formula	space group	functional	volume of the conventional unit cell (Z = 4) [Å³]
mercuric sulfide	P63mc	PET-OMAD-S (machine-learned potential)	202.5